Calculated properties

crystal  symmetry  method  average Bader charge of Y [e]  average Bader charge of Cu [e]  average Bader charge of Ge [e]
Y₂CuGe  No. 11  DFT (r2SCAN)  1.54  -1.25  -1.84